Simulation summary

C$_{11}$H$_{20}$N$_2$O$_4$ in P$\bar{1}$ by r²SCAN+rVV10 → valence-band separation E$_{v1}$ − E$_{v2}$ 0.20 eV